At the r²SCAN + spin-orbit coupling level, RbScHBP2O9 (P-1) shows a valence spin splitting of 0.00 meV, a valence spin splitting coefficient α of 0.00 eV Å, a conduction spin splitting of 0.00 meV and a conduction spin splitting coefficient α of 0.00 eV Å.

At the r²SCAN + spin-orbit coupling level, Zr6SnO2F22 (P63mc, hexagonal) shows a valence spin splitting of 0.00 meV and a conduction spin splitting of 0.00 meV.

At the r²SCAN + spin-orbit coupling level, K5InO4 (Pmmn, orthorhombic) shows a valence spin splitting of 0.00 meV, a valence spin splitting coefficient α of 0.00 eV Å, a conduction spin splitting of 0.00 meV and a conduction spin splitting coefficient α of 0.00 eV Å.

At the r²SCAN + spin-orbit coupling level, CsY2InS4 (P-6m2, hexagonal) shows a valence spin splitting of 0.00 meV and a conduction spin splitting of 1 meV.

At the r²SCAN + spin-orbit coupling level, RbInI2 (R-3m) shows a valence spin splitting of 0.00 meV, a valence spin splitting coefficient α of 0.00 eV Å, a conduction spin splitting of 0.00 meV and a conduction spin splitting coefficient α of 0.00 eV Å.

At the r²SCAN + spin-orbit coupling level, CuMgScS3 (P21/m) shows a valence spin splitting of 0.00 meV, a valence spin splitting coefficient α of 0.00 eV Å, a conduction spin splitting of 0.00 meV and a conduction spin splitting coefficient α of 0.00 eV Å.

According to r²SCAN + spin-orbit coupling, RaBe3O4 (P-62c) has a valence spin splitting of 0.00 meV and a conduction spin splitting of 0.00 meV.

At the r²SCAN + spin-orbit coupling level, NbHTe2 (R3m, rhombohedral) shows a valence spin splitting of 17 meV, a valence spin splitting coefficient α of 0.60 eV Å and a conduction spin splitting of 38 meV.

At the r²SCAN + spin-orbit coupling level, KAgBeCl4 (P21/m, monoclinic) shows a valence spin splitting of 0.00 meV, a valence spin splitting coefficient α of 0.00 eV Å, a conduction spin splitting of 0.00 meV and a conduction spin splitting coefficient α of 0.00 eV Å.

According to r²SCAN + spin-orbit coupling, K2LiGaSb2 (Ibam, orthorhombic) has a valence spin splitting of 0.00 meV, a valence spin splitting coefficient α of 0.00 eV Å, a conduction spin splitting of 0.00 meV and a conduction spin splitting coefficient α of 0.00 eV Å.

According to r²SCAN + spin-orbit coupling, C8H16Ba2O14 (P-1, triclinic) has a valence spin splitting of 0.00 meV, a valence spin splitting coefficient α of 0.00 eV Å, a conduction spin splitting of 0.00 meV and a conduction spin splitting coefficient α of 0.00 eV Å.

At the r²SCAN + spin-orbit coupling level, Zn2Sn2Sb3P (C2) shows a valence spin splitting of 54 meV, a valence spin splitting coefficient α of 3.2 eV Å, a conduction spin splitting of 34 meV and a conduction spin splitting coefficient α of 2.6 eV Å.

According to r²SCAN + spin-orbit coupling, C8H18Cl2Cu2S2 (P21/c, monoclinic) has a valence spin splitting of 0.00 meV, a valence spin splitting coefficient α of 0.00 eV Å, a conduction spin splitting of 0.00 meV and a conduction spin splitting coefficient α of 0.00 eV Å.

At the r²SCAN + spin-orbit coupling level, IrTe6Cl3 (R-3c, rhombohedral) shows a valence spin splitting of 0.00 meV, a valence spin splitting coefficient α of 0.00 eV Å, a conduction spin splitting of 0.00 meV and a conduction spin splitting coefficient α of 0.00 eV Å.

At the r²SCAN + spin-orbit coupling level, RbLi2As (Pmmn) shows a valence spin splitting of 0.00 meV, a valence spin splitting coefficient α of 0.00 eV Å, a conduction spin splitting of 0.00 meV and a conduction spin splitting coefficient α of 0.00 eV Å.

According to r²SCAN + spin-orbit coupling, K3AlSe3 (P21/c) has a valence spin splitting of 0.00 meV, a valence spin splitting coefficient α of 0.00 eV Å, a conduction spin splitting of 0.00 meV and a conduction spin splitting coefficient α of 0.00 eV Å.